First-principles data

formula; space group; system; method; remark; E_vac − E_CBM [eV]
magnesium phosphide(1 1 1) surface; Pn-3m, cubic; d_slab = 13.8 Å; PW91; -; 2.86
CNH6F; R3m; sheet, 1 layer; PBE+D3(BJ); doubtful; 2.94
PbSO3; P21/m; (010) surface, 5.3 Å film; PBEsol; -; 2.92
W2S3Se; Pm; sheet, 1 layer; PBE+D3(BJ); doubtful; 3.87